First-principles data

SrCaCdF₆ [P3̄1c] by r2SCAN -> average volume per atom 16.7 A^3/atom
Na3Mn2SbO6 [C2/m] by r²SCAN+U -> MFP above which phonons contribute half of κ_L at room temperature from the Boltzmann transport equation with r²SCAN+U 31.5 nm, 4-phonon to total scattering rate ratio τ_4ph⁻¹/τ_tot⁻¹ for heat-carrying modes (phonon BTE, r2SCAN+U, 300 K) 9.4 %, normalised phonon thermal conductivity κ_ph/κ_ph,bulk at grain size d = 50 nm and T = 300 K (r2SCAN+U) 59.9 %
Nb4InZnC2 [P-6m2] by MACE-MPA-0 (machine-learned potential) -> lowest zone-center optical phonon frequency (negative if imaginary) 63.69 cm^-1
EuCa₃Zn₂ [P4mm] by r2SCAN -> elastic tensor component C13 15.59 GPa, elastic tensor component C33 40.31 GPa, elastic tensor component C44 18.05 GPa, highest spin moment of any atom 6.995 Bohr magnetons, Poisson's ratio ν_H in the Hill approximation 0.215, polycrystalline longitudinal sound velocity 3.662 km/s
Ti₆Fe₄ZnIn [I4/mmm] by PBEsol -> bulk elastic modulus 160 GPa
LuB₃ [Cmmm] by r2SCAN -> formation energy -0.40 eV/atom
Fe₂Pd₆Sb [Fmmm] by r²SCAN+SOC -> MAE/V 0.50 MJ/m³, magnetocrystalline anisotropy (MCA) 0.21 meV per magnetic atom
FeSi-type ruthenium monosilicide [P2₁3], CB electrons by HSE06+SOC -> thermoelectric power at room temperature and a carrier density of 1e+18 cm⁻³ -782 uV/K, thermoelectric power at room temperature and a carrier density of 1e+19 cm⁻³ -584 uV/K, thermoelectric power at room temperature and a carrier density of 1e+20 cm⁻³ -385 uV/K, thermoelectric power at room temperature and a carrier density of 1e+21 cm⁻³ -188 uV/K